First-principles data

According to r²SCAN, V₂GaBiO₈ (P-3m1, trigonal) has an electric field gradient Vzz at Bi of -36.9 ×10²¹ V/m², an EFG asymmetry parameter η at the Bi site of 0.00, an absolute value of the nuclear quadrupole coupling constant of bismuth of 376 MHz, a highest NQR transition frequency for Bi of 62.7 MHz, an electric field gradient Vzz at Ga of -2.16 ×10²¹ V/m² and an EFG asymmetry parameter η at the Ga site of 0.00.